First-principles data

[r2SCAN] hexagonal Ca2Pt3Si [P63/mmc, No. 194]: second-order elastic constant C11 = 260 GPa, second-order elastic constant C12 = 80.1 GPa, second-order elastic constant C13 = 77.6 GPa, second-order elastic constant C33 = 226 GPa, second-order elastic constant C44 = 38.2 GPa
[r2SCAN] orthorhombic AgPtRhO4 [Imma, No. 74]: second-order elastic constant C44 = 53.5 GPa, second-order elastic constant C55 = 46.8 GPa, second-order elastic constant C66 = 27.0 GPa